Computed values

| crystal | space group | case | method | result | experimental value |
|---|---|---|---|---|---|
| Au2Mo3Ti3 | R32 | - | PBEsol+DMFT | Sommerfeld coefficient γ 23.672 mJ/(mol K²) | - |
| L12 SnPd3 | - | - | PBEsol+DMFT | Sommerfeld coefficient γ 1.556 mJ/(mol K²) | - |
| Pd2Ga | - | - | r2SCAN meta-GGA | reaction volume change ΔV/V0 (elements → compound) -10.68 %; formation enthalpy ΔHf -189.42 kJ/mol; ΔE vs. competing phases -10.05 kJ/mol | - |
| InMoO4 | P21/c | - | r2SCAN+U | constant-volume heat capacity (Cv, 50 K) 15.6 J/(mol K); constant-volume heat capacity (Cv, 100 K) 45.0 J/(mol K); constant-volume heat capacity (Cv, 200 K) 90.0 J/(mol K); constant-volume heat capacity (Cv, 298 K) 114.0 J/(mol K); constant-volume heat capacity (Cv, 600 K) 138.6 J/(mol K); constant-volume heat capacity (Cv, 1000 K) 145.2 J/(mol K) | - |
| Ge3N4 | P31c | - | r2SCAN meta-GGA | constant-volume heat capacity (Cv, 50 K) 11.2 J/(mol K); constant-volume heat capacity (Cv, 100 K) 41.3 J/(mol K); constant-volume heat capacity (Cv, 200 K) 86.1 J/(mol K); constant-volume heat capacity (Cv, 298 K) 114.1 J/(mol K); constant-volume heat capacity (Cv, 600 K) 152.6 J/(mol K); constant-volume heat capacity (Cv, 1000 K) 165.9 J/(mol K) | - |
| PdSc5Si4 | P4/mmm | - | PBEsol+DMFT | Sommerfeld coefficient γ 27.61 mJ/(mol K²) | - |
| Ca2MgRuO6 | P21/c | - | r2SCAN meta-GGA | constant-volume heat capacity (Cv, 50 K) 21 J/(mol K); constant-volume heat capacity (Cv, 100 K) 73 J/(mol K); constant-volume heat capacity (Cv, 200 K) 154 J/(mol K); constant-volume heat capacity (Cv, 298 K) 195 J/(mol K); constant-volume heat capacity (Cv, 600 K) 233 J/(mol K); constant-volume heat capacity (Cv, 1000 K) 243 J/(mol K) | - |
| D019 SnNi3(10-10) | - | 4.5 Å film | PBEsol+DMFT | Sommerfeld coefficient γ 18.456 mJ/(mol K²) | - |
| ScDyCaSe4 | Pnma | - | r2SCAN, quasi-harmonic to first order, at constant pressure, with the electrons' part, if any | r2SCAN isobaric heat capacity at room temperature 170.1 J/(mol K) | - |
| Sn2Pt9Mn | P4/mmm | - | r2SCAN meta-GGA | E_above_hull 8 meV per atom; cohesive energy 5.50 eV atom⁻¹; DOS at EF 0.61 per eV per atom; unenhanced Sommerfeld coefficient γ 17.3 mJ/(mol K²); mass density 17.86 g/cc; ΔHf (incl. SOC) -0.392 eV atom⁻¹ | - |
| Ti2NiZn5 | I4/mmm | -1% biaxial strain in the (110) plane | PBEsol+DMFT | Sommerfeld coefficient γ 19.256 mJ/(mol K²) | - |
| ZnSr2Si3 | Fmmm | - | r2SCAN, harmonic | ratio of upper to lower edge energy of the lowest-energy phonon gap with the r2SCAN meta-GGA (taken as 1 if gapless) 1.12; ZPVE (r²SCAN) 35.5 meV per atom; DFT (r2SCAN) vibrational entropy at T = 298 K 192.0 J/(mol K) | - |
| galena (PbS) | Fm-3m | temperature: 300 | self-consistent phonons (a learned potential corrected by r2SCAN, on DFT's structure as the potential relaxed it when warm) | vibrational entropy at 300 K by SCPH in a potential corrected to r2SCAN 90.4 J/(mol K); minimum T with no imaginary phonon modes (SCPH + r²SCAN-corrected MLIP) 0.0 K; degree of anharmonicity σ at room temperature from SCPH with a machine-learned potential corrected to r2SCAN, neglecting zero-point vibrations 0.37 | standard entropy = 91 J/(mol K) (cubic) |
| Ga6FeY2(111) | Fm-3m | 14.8 Å film | PBEsol+DMFT | Sommerfeld coefficient γ 30.978 mJ/(mol K²) | - |
| InAuMg3 | Pm-3m | - | r2SCAN meta-GGA | E_above_hull 39 meV per atom; cohesive energy 2.51 eV atom⁻¹; DOS at EF 0.28 per eV per atom; unenhanced Sommerfeld coefficient γ 3.25 mJ/(mol K²); mass density 6.23 g/cc; ΔHf (incl. SOC) -0.335 eV atom⁻¹ | - |
| Os2Mn2YLaP4 | C222 | - | PBEsol+DMFT | Sommerfeld coefficient γ 16.96 mJ/(mol K²) | - |
| LaNiCuZn | R3m | - | r2SCAN meta-GGA | E_above_hull 19 meV per atom; cohesive energy 3.78 eV atom⁻¹; DOS at EF 0.75 per eV per atom; unenhanced Sommerfeld coefficient γ 7.04 mJ/(mol K²); mass density 7.28 g/cc | - |
| USr6O8 | Fm-3m | - | r2SCAN+U | phonon entropy at 50 K 33 J/(mol K); phonon entropy at 100 K 118 J/(mol K); phonon entropy at 200 K 284 J/(mol K); phonon entropy at 298 K 408 J/(mol K); phonon entropy at 600 K 654 J/(mol K); phonon entropy at 1000 K 840 J/(mol K) | - |
| Ga2Au6Cu3 | P-1 | - | r2SCAN meta-GGA | E_above_hull 41 meV per atom; cohesive energy 3.52 eV atom⁻¹; DOS at EF 0.27 per eV per atom; unenhanced Sommerfeld coefficient γ 7.0 mJ/(mol K²); mass density 14.53 g/cc; ΔHf (incl. SOC) -0.080 eV atom⁻¹ | - |
| AlGaMg14 | Amm2 | - | r2SCAN meta-GGA | E_above_hull 34 meV per atom; cohesive energy 1.90 eV atom⁻¹; DOS at EF 0.39 per eV per atom; unenhanced Sommerfeld coefficient γ 14.6 mJ/(mol K²); mass density 2.10 g/cc | - |
| MnCrWTa | F-43m | - | r2SCAN meta-GGA | E_above_hull 129 meV per atom; cohesive energy 5.61 eV atom⁻¹; DOS at EF 0.30 per eV per atom; unenhanced Sommerfeld coefficient γ 2.84 mJ/(mol K²); mass density 14.14 g/cc; ΔHf (incl. SOC) 0.047 eV atom⁻¹ | - |
| AgS2 | Pa-3 | - | r2SCAN meta-GGA | E_above_hull 0.0 meV per atom; cohesive energy 3.01 eV atom⁻¹; DOS at EF 0.44 per eV per atom; unenhanced Sommerfeld coefficient γ 3.12 mJ/(mol K²); mass density 4.80 g/cc | - |
| Al4Mo3Ti9 | Pm-3m | - | r2SCAN, harmonic, at constant volume | harmonic heat capacity CV at 298 K (r2SCAN) 360 J/(mol K) | - |
| Ni6InGaN | P4/nmm | - | PBEsol+DMFT | Sommerfeld coefficient γ 12.807 mJ/(mol K²) | - |